hybrid DFT (HSE06) predicts that Al in an interstitial position in melt-quenched amorphous La₀.₁₈₁₈Si₀.₁₈₁₈O₀.₆₃₆₄ (remark: this method failed its lab check; a learned potential made the glass) has a standard deviation of the (+3/+2) charge transition level above the VBM across sites of 0.29 eV, a standard deviation of the (+2/+1) charge transition level above the VBM across sites of 0.64 eV and a standard deviation of the (+3/+1) charge transition level above the VBM across sites of 0.39 eV.

DFT (PBEsol) gives orthorhombic RbKMg₂BiSb (Aem2, no. 39) (remark: doubtful) a reciprocal of the direction-averaged inverse hole effective mass of 0.450 m_0.

DFT (r2SCAN) gives cubic NbRuRhZn (F-43m, no. 216) a real part of the dielectric function at 633 nm of 17 and an absorptive part ε_2 of the complex permittivity for 633 nm light of 29.

WC gives tetragonal AlPSe₄ (I-4, no. 82) an electron effective mass m* of 0.66 m_0.

r2SCAN+rVV10 predicts that monoclinic MoTeS₄ (P2/m, no. 10) ((100) plane strained biaxially by +3%) has a min. optical phonon freq. at Γ (imag. as negative) of 77.03 1/cm.

r2SCAN+rVV10 gives rhombohedral HfP₂S₆ (R3, no. 146) (300 K) a median v_g (heat carriers, lowest-κ direction) of 1.5 km s⁻¹ and a median τ_ph (heat carriers, lowest-κ direction) of 53 ps.

hybrid DFT (HSE06) predicts that K2NiF4-type Cs₂AgF₄ (I4/mmm, no. 139) has a maximum absolute local magnetic moment on Ag (atomic-sphere integration) of 0.62 μB and a maximum absolute local magnetic moment on F (atomic-sphere integration) of 0.12 μB.

r2SCAN+U gives ZnMn2F6 (Pnnm) a principal EFG component V_zz at the Zn site of -2.71 ×10²¹ V/m², a Zn quadrupolar asymmetry parameter η_Q of 0.75, a modulus of the zinc nuclear quadrupole coupling e²Qq/h of 7.99 MHz, a maximum zinc nuclear quadrupole resonance (NQR) frequency of 2.20 MHz, a principal EFG component V_zz at the Mn site of 1.52 ×10²¹ V/m² and a Mn quadrupolar asymmetry parameter η_Q of 0.78.

r2SCAN+SOC predicts that electrons in cubic NaI (Fm-3m, no. 225) has a S (900 K, doping 1e+18 cm⁻³) of -475 μV K⁻¹, a S (900 K, doping 1e+19 cm⁻³) of -280 μV K⁻¹ and a S (900 K, doping 1e+20 cm⁻³) of -113 μV K⁻¹.

DFT (r2SCAN) predicts that a P dopant on a Ti site in melt-quenched amorphous Ti₀.₃₃₃₃O₀.₆₆₆₇ (site-averaged, E_F at the VBM, relative to black P and ω-Ti) (remark: the same calculation in HSE06 failed its lab check; a learned potential made the glass) has a defect formation energy E_f in the +1 charge state of 0.94 eV, a defect formation energy E_f in the 0 charge state of 3.72 eV and a defect formation energy E_f in the -1 charge state of 6.68 eV.

r2SCAN with HSE06 band edges predicts that a S dopant on a F site in α-AlF₃ (R-3c, no. 167) (at the defect's most favorable μ limit) (remark: further charges may be stable) has an E_f(q = +2, E_F = E_VBM) of -3.06 eV, an E_f(q = 0, E_F = E_VBM) of 2.92 eV and an E_f(q = -1, E_F = E_VBM) of 9.42 eV.

DFT (r2SCAN) gives Hf2(PO4)2(SO4) (Cc) a hull distance of 0.0 meV per atom, a cohesive energy per atom of 6.06 eV per atom, a volumetric mass density of 4.15 g/cm³ and a DFT+SOC formation energy of -2.731 eV per atom.

r2SCAN+rVV10 gives melt-quenched amorphous Si₀.₈₅B₀.₁₅OxNy (N/(N+O) = 0.85) (remark: a learned potential made the glass) a harmonic heat capacity at 100 K of 0.166 J/(g K), a harmonic heat capacity at 150 K of 0.318 J/(g K), a harmonic heat capacity at 200 K of 0.462 J/(g K), a harmonic heat capacity at 250 K of 0.591 J/(g K), a harmonic heat capacity at 300 K of 0.702 J/(g K) and a harmonic heat capacity at 400 K of 0.873 J/(g K).

r2SCAN+rVV10 gives rhombohedral YInGa₂Br₆ (R3, no. 146) an occupation n_4d per Y atom of 1.7, an occupation n_5s per In atom of 1.9, an In 5s-band center vs. VBM (occupied states) of -2.40 eV, an occupation n_5p per In atom of 0.8, an occupation n_4s per Ga atom of 1.9 and a Ga 4s-band center vs. VBM (occupied states) of -3.15 eV.

r2SCAN+U predicts that monoclinic Zn₃Fe₈GaO₁₆ (Pm, no. 6) has an occupation n_4p per Ga atom of 0.8, a Ga 4p-band center vs. VBM (occupied states) of -5.90 eV, an occupation n_2p per O atom of 5.2 and an O 2p-band center vs. VBM (occupied states) of -4.71 eV.

r2SCAN with HSE06 band edges predicts that crystalline MoScN₂ deposited on a-HfO₂, with 7 O/nm² at the interface (remark: a learned potential made the glass; doubtful) has a p-type Schottky barrier of 3.784 eV.

DFT (r2SCAN) predicts that Cu2As2O7 (C2/c) (at 300 K) has a 50% quantile of the κ_L-weighted phonon frequency distribution for a 100 nm grain size of 70 1/cm and a 90% quantile of the κ_L-weighted phonon frequency distribution for a 100 nm grain size of 270 1/cm.

MACE-MPA-0 (machine-learned potential) predicts that hexagonal Ti₄AuAsC₂ (P-6m2, no. 187) has a min. optical phonon freq. at Γ (imag. as negative) of 63.55 1/cm.

rev-vdW-DF2 gives orthorhombic BaLa₂In₂Se₇ (Pbam, no. 55) a V/N of 28 Å3/atom.

DFT (r2SCAN) predicts that MgZr2Ag (P4mm) (remark: metallic, and in good metals electrons carry most of the heat) has a B/G of 2.09, a longitudinal wave velocity of 4.56 km s⁻¹, a transverse sound velocity of 2.46 km s⁻¹, an average sound velocity of 2.75 km s⁻¹, a characteristic Debye temperature Θ of 296 K and a glass limit of κ_lat of 0.69 W m⁻¹ K⁻¹.

DFT (r2SCAN) gives LiZnBO3 (P-1) a band gap E_g neglecting spin-orbit coupling (r2SCAN) of 4.22 eV.

PET-OMAD-S+D3(BJ) (machine-learned potential) predicts that 1T-HfS2 (P-3m1) has an isotropic average of the lattice thermal conductivity tensor at 300 K of 12.27 W m⁻¹ K⁻¹, a phonon thermal conductivity perpendicular to the c-axis at 300 K of 16.49 W m⁻¹ K⁻¹, a lattice thermal conductivity κ_L along c at 300 K of 3.842 W m⁻¹ K⁻¹ and an isotropic average of the lattice thermal conductivity tensor at 300 K in the absence of isotopic disorder of 12.39 W m⁻¹ K⁻¹.

r2SCAN+U predicts that rhombohedral Zn₂GaV₃O₈ (R-3, no. 148) (remark: without LO-TO splitting) has a top zone-centre optical mode of 683 1/cm.

r2SCAN+rVV10 predicts that monoclinic Cs₂TlInI₄ (P2/m, no. 10) has a hull distance of 58 meV per atom, a cohesive energy per atom of 2.70 eV per atom, a volumetric mass density of 4.67 g/cm³ and a DFT+SOC formation energy of -1.122 eV per atom.

a learned potential predicts that melt-quenched amorphous Ge₁₀S₁₃.₇Sb₂₅Se₅₁.₄ has a specific mass of 4.565 g/cm³ and an atom density of 33.273 atoms/nm³.

r2SCAN+rVV10 gives monoclinic ordered Rb₀.₅Na₀.₅ZnBr₃ (C2/c, no. 15) a hull distance of 58 meV per atom, a cohesive energy per atom of 2.75 eV per atom and a volumetric mass density of 3.43 g/cm³.

r2SCAN+rVV10 gives melt-quenched amorphous Ta₀.₈₉Sc₀.₁₁O₂.₃₉ (remark: a learned potential made the glass) a harmonic heat capacity at 500 K of 0.364 J/(g K) and a harmonic heat capacity at 600 K of 0.377 J/(g K).

r2SCAN+U gives orthorhombic In₂MoSbO₈ (Cmmm, no. 65) (300 K) a lattice thermal conductivity of 24 W m⁻¹ K⁻¹, an isotopically pure lattice thermal conductivity of 24 W m⁻¹ K⁻¹, a phonon thermal conductivity for a grain size of 100 nm of 14 W m⁻¹ K⁻¹, a phonon thermal diffusivity D_ph of 9.4 mm²/s, a constant-volume heat capacity of 2.56 MJ/(m³ K) and a heat-capacity-weighted relative anharmonic linewidth (% of phonon frequency) of 1.2.

DFT (r2SCAN) predicts that tetragonal IrPt₈ (I4/mmm, no. 139) has a V/N of 15 Å3/atom.

r2SCAN+rVV10 predicts that Ba3Sr2LaTe6 (C2/m) has a DOS-weighted average of E − E_F over occupied Te 5s states of -11.75 eV, an occupation n_5p per Te atom of 5.2 and a DOS-weighted average of E − E_F over occupied Te 5p states of -3.41 eV.

DFT (r2SCAN) predicts that rhombohedral MnFe₃Co₈Ga₄ (R-3m, no. 166) has a log-log slope of magnetic moment versus volume of 0.72 and a bulk modulus B of 197 GPa.

DFT (r2SCAN) predicts that monoclinic La₇Ir₅ (C2/m, no. 12) has a N(E_F) of 0.60 per eV per atom.